formula  space group  theory  electron effective mass at 2° from [101̄] [m0]  electron m* (∥ b) [m0]  electron effective mass at 18° from [101] [m0]
monoclinic AlBaS₄Y  P2₁/m, no. 11  r²SCAN+rVV10  0.51  0.66  1.0